Within v2-sregTM, perovskite BiInO3 (space group Pna2_1) (+0.5% biaxial strain in the (010) plane) is found to have a theoretical band gap of 3.2 eV.